Computed values

Crystal  Space group  Method  Result
SnSi7 (tin silicide)  Pmm2  PET-OMat-S (machine-learned potential)  unit-cell volume 176.0 Å³; number of formula units Z 1
Rb3HoTm2O6 (rubidium holmium thulium oxide)  C2/m  r²SCAN  unit-cell volume 396.0 Å³; number of formula units Z 2; volume per atom 16.50 Å³
Cd3Zn2Se5  Cm  WC  unit-cell volume 521.7 Å³; number of formula units Z 2
CsBSe3  P21/c  GGA-PBEsol  unit-cell volume (20 atoms) 566.5 Å³; volume per atom 28.33 Å³
Ac-Cd-Tl compound Ac2CdTl  Fm-3m  r²SCAN  unit-cell volume (Z = 4) 552.2 Å³
ZrRuNiSi2 (zirconium ruthenium nickel silicide)  I-4m2  DFT-LDA  unit-cell volume (10 atoms) 139.9 Å³
LiRhSe2 (lithium rhodium selenide)  R3m  GGA-PBEsol  unit-cell volume (hexagonal axes, 12 atoms) 233.4 Å³
Co2AlSi2  P-3m1  GGA-PBEsol  unit-cell volume (Z = 1) 60.21 Å³
BaSr2Ti3O9  P-3m1  GGA-PBE  unit-cell volume 187.0 Å³; number of formula units Z 1; volume per atom 12.47 Å³
BeO (beryllium oxide)  F-43m  HSE  unit-cell volume (8 atoms) 54.37 Å³
CrAs2  P-6m2  vdW-DF  unit-cell volume (3 atoms) 56.67 Å³
Sr2Pb3  P4/mbm  MACE-MPA-0 (machine-learned potential)  unit-cell volume 357.1 Å³; number of formula units Z 2; volume per atom 35.71 Å³
YHSe  P-6m2  r2SCAN+rVV10  unit-cell volume 49.59 Å³; number of atoms in the cell 3; volume per atom 16.53 Å³
Mg-Sc-Ni compound MgScNi  P4/mmm  r²SCAN  unit-cell volume 105.9 Å³; number of formula units Z 2
Nb-V-W compound NbVW2  P2/m  GGA-PBE  unit-cell volume (Z = 1) 63.61 Å³
K3NaW2O8 (potassium sodium tungsten oxide)  C2/c  r²SCAN  unit-cell volume 954.2 Å³; number of formula units Z 4; volume per atom 17.04 Å³
Ba3CaCl8  Pm-3m  PET-MAD-S 1.6+D3(BJ) (machine-learned potential)  unit-cell volume (12 atoms) 364.5 Å³; volume per atom 30.37 Å³
CSi9  I-4  SevenNet-l3i5 (machine-learned potential)  unit-cell volume (20 atoms) 366.4 Å³; volume per atom 18.32 Å³
HfTi3Si4 (hafnium titanium silicide)  Pmmm  PET-OMAD-S (machine-learned potential)  unit-cell volume (8 atoms) 119.5 Å³
LaIr4Ge6  I-42m  r²SCAN  unit-cell volume 400.0 Å³; number of formula units Z 2
MgZrCoRh  P4mm  r²SCAN  unit-cell volume (Z = 1) 63.32 Å³; volume per atom 15.83 Å³
DyBi2O4Cl  P4/mmm  GGA-PBE  unit-cell volume 138.6 Å³; number of atoms in the cell 8
La-Zr-Ir compound LaZr2Ir2  I4/mmm  BEEF-vdW  unit-cell volume 232.3 Å³; number of atoms in the cell 10
Lu2BiO2 (lutetium bismuth oxide)  I4/mmm  MACE-MPA-0 (machine-learned potential)  unit-cell volume 189.6 Å³; number of formula units Z 2; volume per atom 18.96 Å³